Calculated properties

At the DFT-HSE06 level, the (O$_\text{i}$ + O$_\text{i}$) complex in bixbyite In$_{2}$O$_{3}$ shows a net spin moment (charge +2) of 0 μB, a net spin moment (charge +1) of 1 μB, a net spin moment (charge 0) of 0 μB and a net spin moment (charge -2) of 0 μB. At the PBEsol+SOC level, NiPtCu$_{6}$ (P4/mmm, No. 123) shows a density of states within about 0.2 eV of the Fermi level of 0.526 states/eV per atom.